Simulation summary

Task: estimate the MACE-MPA-0 (machine-learned potential) result for GeSi₅ (space group Imm2).
Answer: cell volume (Z = 2) 250.6 Å³

Task: estimate the HSE12s result for intermetallic CrMoRu (space group Imma).
Answer: unit cell volume (Z = 4) 161.5 Å³

Task: estimate the PBEsol result for intermetallic PdPt₃Au₂Zn₂ (space group I4mm).
Answer: unit-cell volume 238.2 Å³, number of atoms in the cell 16 and volume per atom 14.89 Å³

Q: What does PBEsol give for the zinc aluminum tin oxide ZnAl₂SnO₆ (space group R3)?
A: The unit-cell volume (hexagonal axes) is 293.2 Å³ and the number of formula units Z is 3.

Q: What does SevenNet-0 (machine-learned potential) give for Mg₂ZnS₂Te (space group P3m1)?
A: The unit cell volume is 121.4 Å³, the number of formula units Z is 1 and the volume per atom is 20.23 Å³.

Task: estimate the PET-OMat-S (machine-learned potential) result for LuHf₂Ir₃Co₃In₃ (space group Imm2) (remark: not the ground state).
Answer: volume of the unit cell (24 atoms) 400.1 Å³

Task: estimate the r²SCAN result for Mg₂Cd₂TeS₃ (space group Pm).
Answer: volume of the conventional unit cell (8 atoms) 220.2 Å³ and volume per atom 27.52 Å³

Q: What does r²SCAN+U give for Y₂NiB₄O₁₀ (space group P2₁/c)?
A: The unit cell volume (34 atoms) is 306.3 Å³.

Q: What does r²SCAN give for intermetallic SrLa₃ (space group P4/mmm)?
A: The volume of the conventional unit cell (Z = 1) is 164.4 Å³.

Task: estimate the r²SCAN result for the hafnium silver tin nitride Hf₄AgSnN₂ (space group P6̄m2).
Answer: unit-cell volume (Z = 1) 130.4 Å³

Task: estimate the r²SCAN result for Li5GeAs3 (space group Imm2).
Answer: cell volume V 326.9 Å³, number of formula units Z 2 and volume per atom 18.16 Å³

Q: What does r²SCAN+D3 give for zinc-blende GaN (space group F-43m)?
A: The unit-cell volume is 90.16 Å³ and the number of formula units Z is 4.

Q: What does rVV10 give for niobium(IV) sulfide (space group R3̄m)?
A: The cell volume V (hexagonal axes, 9 atoms) is 183.7 Å³.

Q: What does PBEsol give for intermetallic Nb₈Re (space group I4/mmm)?
A: The cell volume is 307.6 Å³ and the number of formula units Z is 2.

Q: What does PET-OMat-S (machine-learned potential) give for ordered Sc₀.₇₅Al₀.₂₅N (space group R3̄m)?
A: The unit-cell volume (hexagonal axes, 24 atoms) is 258.2 Å³.

Task: estimate the PET-OMat-S (machine-learned potential) result for the titanium nickel boride TiNiB₄ (space group Cmmm).
Answer: unit cell volume 198.7 Å³ and number of atoms in the cell 24